C14H13N5O5 (space group P-1), vacancy on the C sublattice (VC), site 2i at 0.16 0.5 0.23, in equilibrium with the phases into which the crystal would decompose; r²SCAN+rVV10 with HSE06 band edges (remark: Its formation energy is below zero at every Fermi level, so either the crystal takes up this defect in bulk, or a competing phase that would limit it isn't listed); formation energy with Fermi level at valence band top (charge 0) -0.24 eV; formation energy with Fermi level at valence band top (charge -1) 2.40 eV
SrIrGa5 (space group P4/mmm); r²SCAN; interband ε2 (3 eV) 12; interband ε2 (5 eV) 6.6
AlB3N4 (space group P-43m), +1.5% uniaxial strain along [111]; PET-OMAD-S (machine-learned potential); volume 7.0 Å³/atom
Cd (0001)/corundum-type In2O3 (0001) interface; r²SCAN+rVV10 with HSE06 band edges; electron barrier -0.46 eV
potassium pentachloronitrosylruthenate(II) (K2RuONCl5) (space group Pnma); r²SCAN; quadrupole coupling size (Ru) 45.0 MHz; highest NQR line (Ru) 13.4 MHz; field gradient Vzz (O) 7.71 ×10²¹ V/m²; field gradient's asymmetry (O) 0.04; quadrupole coupling size (O) 4.77 MHz; highest NQR line (O) 1.43 MHz
Ti2Pd3 (space group C2/m); r²SCAN; plasma frequency 3.53 eV; rms Fermi velocity 3.14 ×10⁵ m/s; resistivity times mean free path 14.1 ×10⁻¹⁶ Ω m²; lowest plasma frequency 3.05 eV; highest plasma frequency 4.06 eV; resistivity times mean free path along best axis 10.8 ×10⁻¹⁶ Ω m²
Ni4AuGa (space group C2/m); r²SCAN; volume 12.1 Å³/atom
MnRhS4 (space group P21/c); r²SCAN; elastic constant (C11) 391 GPa; elastic constant (C12) 52.6 GPa; elastic constant (C13) 48.5 GPa; elastic constant (C22) 388 GPa; elastic constant (C23) 43.9 GPa; elastic constant (C33) 389 GPa